Simulation summary

HSE06 run on CuIn3Sb2Te2 (space group P-4m2) finished: complexity factor of the holes in HSE06 = 0.9, hole mass in HSE06, in the lightest direction = 0.38 mₑ, hole mass in HSE06, in the heaviest direction = 0.42 mₑ, least vertical distance from the holes' band to the next, near its edge, in HSE06 = 0.04 eV, assured complexity factor of the holes in HSE06 = 0.9, assured density-of-states mass of the holes in HSE06 = 0.37 mₑ
HSE06 run on orthorhombic Ca3AsN finished: complexity factor of the holes in HSE06 = 1.0, hole mass in HSE06, in the lightest direction = 0.37 mₑ, hole mass in HSE06, in the heaviest direction = 0.58 mₑ, least vertical distance from the holes' band to the next, near its edge, in HSE06 = 0.01 eV, assured complexity factor of the holes in HSE06 = 1.0, assured density-of-states mass of the holes in HSE06 = 0.46 mₑ
HSE06 run on BeSi4C4 (space group R3m, rhombohedral) finished: complexity factor of the holes in HSE06 = 4.6, hole mass in HSE06, in the lightest direction = 0.24 mₑ, hole mass in HSE06, in the heaviest direction = 3.30 mₑ, least vertical distance from the holes' band to the next, near its edge, in HSE06 = 0.33 eV, assured complexity factor of the holes in HSE06 = 4.6, assured density-of-states mass of the holes in HSE06 = 1.73 mₑ